Q: What does GAM give for Ba2Mg2P2O (space group I4/mmm)?
A: The lowest optical phonon frequency at Γ (imaginary shown as negative) is 71.77 cm^-1.

Q: What does r2SCAN meta-GGA give for TlCuTcF6 (space group P312)?
A: The principal EFG component V_zz at the Tl site is -5.45 ×10²¹ V/m², the EFG asymmetry parameter η at the Tl site is 0.00, the principal EFG component V_zz at the Cu site is 2.81 ×10²¹ V/m², the EFG asymmetry parameter η at the Cu site is 0.00, the size of the Cu NMR quadrupolar coupling C_Q is 14.9 MHz and the highest pure quadrupole resonance frequency of copper is 7.46 MHz.

Task: estimate the r²SCAN+rVV10 result for P63/mmc Cr2AlC(0001) on Cmcm ZrSi2(021).
Answer: W_sep 4.45 J/m^2, shortest interfacial contact distance 2.24 Å and interfacial contact potential -0.12 eV

Task: estimate the r²SCAN+U result for Rb2NpF7 (space group C2/c).
Answer: unsigned on-site spin magnetic moment (Np, w/ SOC) 1.66 Bohr magnetons and spin contribution to the total magnetic moment with SOC 1.87 μB per formula unit

Q: What does r2SCAN meta-GGA give for NbPd5Al4 (space group P4/mmm)?
A: The second-order elastic constant C11 is 236 GPa, the second-order elastic constant C12 is 139 GPa, the second-order elastic constant C13 is 161 GPa, the second-order elastic constant C33 is 215 GPa, the second-order elastic constant C44 is 102 GPa and the second-order elastic constant C66 is 79.2 GPa.

Task: estimate the HSE06+SOC result for n-type carriers in Gd2S3-type Y2O3.
Answer: max. power factor/τ (T = 300 K) 3.4 ×10¹⁰ W/(m K² s), max. power factor/τ (T = 600 K) 9.5 ×10¹⁰ W/(m K² s) and max. power factor/τ (T = 900 K) 16 ×10¹⁰ W/(m K² s)

Q: What does DFT (PBEsol) give for 6H-SiC (space group P63mc)?
A: The lowest optical phonon frequency at Γ (imaginary shown as negative) is 139.4 cm^-1, the relative permittivity ε_r (electronic contribution, averaged over directions) is 7.183, the direction-averaged n(0) is 2.680 and the double refraction (n_e − n_o) is 0.047.
As measured, it has an electronic permittivity of 6.52 (6H), a refractive index of 2.7 (6H) and a size of the birefringence of 0.05 (6H, at 589 nm).

Q: What does r²SCAN+rVV10 give for CaLa4Te5 (space group I4/m)?
A: The product of resistivity and electron mean free path along the least favourable axis is 22.9 ×10⁻¹⁶ Ω m².